Simulation summary

formula  symmetry  functional  result
NbMoCo6  P-6m2  DFT-PBE  unit-cell volume 93.90 Å³; number of formula units Z 1
cubic Tl$_{2}$SBr$_{6}$  Fm-3m  r2SCAN+rVV10  unit cell volume 1046 Å³; number of formula units Z 4